First-principles data

melt-quenched amorphous B$_{0.52}$Si$_{0.22}$Al$_{0.16}$Zn$_{0.1}$O$_{1.56}$ was studied in r²SCAN+rVV10 (remark: a learned potential made the glass), where its density equals 2.433 g/cm³, its Young's modulus equals 50.841 GPa, its mean coordination of the cations equals 3.584, its mean bond length equals 1.590 Å and its formation energy equals -2.636 eV/atom.